DFT results

r2SCAN run on beta-Ga2Se3 (space group Cc) finished: Δa/a_0 in percent at a ΔV/V_0 of 1% = 0.30, percentage b-axis strain at 1% volumetric strain = 0.44, axial strain ε_c (%) at a volume strain of 1% = 0.23
r²SCAN+rVV10 run on 2H-WTe2 (space group P63/mmc) finished: Δa/a_0 in percent at a ΔV/V_0 of 1% = 0.15, axial strain ε_c (%) at a volume strain of 1% = 0.70
r2SCAN run on CTGS (TaGa3Ca3Si2O14) finished: Δa/a_0 in percent at a ΔV/V_0 of 1% = 0.40, axial strain ε_c (%) at a volume strain of 1% = 0.20
r2SCAN run on Ir2LaB2 (space group Fddd) finished: Δa/a_0 in percent at a ΔV/V_0 of 1% = 0.39, percentage b-axis strain at 1% volumetric strain = 0.28, axial strain ε_c (%) at a volume strain of 1% = 0.33